crystal	symmetry	system	theory	remark	result
Ga6Ni5	Immm, orthorhombic	-	SevenNet-0 (machine-learned potential)	-	bulk modulus B 143 GPa
MgCa5Te6	C2/m, monoclinic	Ca-site vacancy, Wyckoff site 2a, x = 0, y = 0, z = 0	r²SCAN+rVV10 with HSE06 band edges	-	unpaired electron number in the q = -1 state 1; unpaired electron number in the q = -2 state 0.00
Ba3CrN3	P63/m	O substituting for N, 1 in 12	WC	-	N(E) within ~0.4 eV of EF 0.250 states/eV per atom; spin polarization ratio near the Fermi energy 10.85 %; net spin magnetic moment per cell 0.943 Bohr magnetons; maximum local spin moment 0.874 Bohr magnetons
HfC on a ZnSe (001) substrate	-	-	DFT (r2SCAN)	-	interface energy per unit area -0.24 J/m^2
AuSbS2	C2/c, monoclinic	-	r²SCAN+rVV10	-	E_form -0.2 eV/atom
Cd2Ni3Cu3	Pmmm, orthorhombic	-	r²SCAN+rVV10	-	N(E) within ~0.2 eV of EF 0.481 states/eV per atom
Rb2CaNiF6	Fm-3m	-	r²SCAN+U	-	Néel temperature 0.92 K; magnetic ordering temperature in the mean-field approximation 1.2 K; θCW -1.1 K; bandwidth of spin-wave excitations 0.33 meV
TiLaAs	P4/nmm, tetragonal	-	DFT (r2SCAN)	-	Vzz at the As nucleus 2.74 ×10²¹ V/m²; asymmetry parameter η of the As EFG tensor 0.00; magnitude of the As quadrupole coupling constant 20.6 MHz; position of the highest-frequency peak in the arsenic NQR spectrum 10.3 MHz
Sc6RuPt5	Cmmm	-	DFT (r2SCAN)	-	Sc 3d orbital occupancy per atom 1.8; Sc 3d-band center vs. EF (occupied states) -3.02 eV; Ru 4d orbital occupancy per atom 7.6; Ru 4d-band center vs. EF (occupied states) -2.23 eV; Pt 5d orbital occupancy per atom 9.0; Pt 5d-band center vs. EF (occupied states) -3.94 eV
Mg3Cu5	P4/mmm	-	DFT (r2SCAN)	-	L* (CIELAB colour) 85; colour parameter a* 10; b* value -3; C* 10
monoclinic HfO2	P21/c	Lu on Hf's site next to Mg on Hf's site	DFT (r2SCAN)	-	metastable transition level ε(2-/3-) measured from the VBM 0.70 eV
La2Mg16Sn	R3m	119Sn Mössbauer spectrum	DFT (r2SCAN)	-	Sn Mössbauer isomer shift with respect to CaSnO3 or SnO2 2.10 mm/s; tin quadrupole splitting Δ 1.00 mm/s; Vzz at the Sn nucleus -12.0 ×10²¹ V/m²; asymmetry parameter η of the Sn EFG tensor 0.00
NiPd2Fe3	C2/m, monoclinic	under 9 GPa	HSE12s	-	computed energy band gap 0.0 eV
InZrY2O	P4/mmm, tetragonal	-	DFT (r2SCAN)	-	L* (CIELAB colour) 79; colour parameter a* 2; b* value 0.00; C* 2
Ba2SeO5	I4mm, tetragonal	-	DFT (r2SCAN)	elastically unstable	density 5.25 g cm⁻³
interface between Rh (111) and Sn-terminated CaSnO3 (010)	-	-	r²SCAN+rVV10	this method failed a lab check: a work of adhesion's change between two substrates	reversible work per unit area to separate the interface into two free surfaces 2.20 J/m^2; work of adhesion (capped at twice the metal surface energy) 2.20 J/m^2; equilibrium wetting angle θeq 100 degrees
GaZr2P	P2_1/m, monoclinic	-	DFT (r2SCAN)	-	plasma energy ħω_p 3.31 eV; rms Fermi velocity ⟨v_F²⟩^(1/2) 5.05 ×10⁵ m/s; electrical resistivity times electron MFP 24.2 ×10⁻¹⁶ Ω m²; ħω_p,min 2.95 eV; ħω_p (max) 3.61 eV; product of resistivity and electron mean free path along the most favourable axis 20.2 ×10⁻¹⁶ Ω m²
C4H2BrIN2	Pnma, orthorhombic	-	r²SCAN+rVV10 shifted to the HSE06 gap	-	refractive index along the a axis at 589 nm 2.05; refractive index for 589 nm light polarised parallel to the b-axis 1.69; nc(589 nm) 2.20
Bi3Ca4Sr2F2	I4/mmm, tetragonal	-	r²SCAN+rVV10	-	unscreened free-carrier plasma energy ħω_p 1.78 eV; smallest principal value of unscreened ħω_p 0.72 eV; lowest plasmon energy ħω_pl 8.76 eV; percentage of solar radiation absorbed by an opaque slab 72 %; daylight transmittance of a 10 nm film 58 %; width of the hyperbolic frequency range 0.00 eV
AlSrGeF	P4/nmm, tetragonal	CB electrons	HSE06 + SOC	-	largest ratio of power factor to scattering time at 300 K 3.7 ×10¹⁰ W/(m K² s); largest ratio of power factor to scattering time at 600 K 14 ×10¹⁰ W/(m K² s); largest ratio of power factor to scattering time at 900 K 27 ×10¹⁰ W/(m K² s)
Pb2AgBrCl4	C2/m, monoclinic	-	r²SCAN+rVV10	-	effective mass of holes at an angle of 11° to [101] 1.4 m_e; hole effective mass along the b axis 1.9 m_e; effective mass of holes at an angle of 13° to [10−1] 2.7 m_e
Be4KSbO7	P6_3mc, hexagonal	-	hybrid DFT (HSE06)	-	computed energy band gap 5.5 eV
BaSiAs3	P1, triclinic	-	r²SCAN+rVV10	-	plasma energy ħω_p 2.98 eV; rms Fermi velocity ⟨v_F²⟩^(1/2) 7.31 ×10⁵ m/s; electrical resistivity times electron MFP 40.4 ×10⁻¹⁶ Ω m²; ħω_p,min 0.36 eV; ħω_p (max) 5.13 eV; product of resistivity and electron mean free path along the most favourable axis 13.7 ×10⁻¹⁶ Ω m²
C32H20Cl4Cu2N2O8	C2/m	-	r²SCAN+rVV10	-	C 2p orbital occupancy per atom 2.6; band center ε_2p − E_VBM of occupied C states -5.43 eV; O 2p orbital occupancy per atom 4.7; band center ε_2p − E_VBM of occupied O states -4.31 eV; Cl 3p orbital occupancy per atom 5.1; band center ε_3p − E_VBM of occupied Cl states -3.83 eV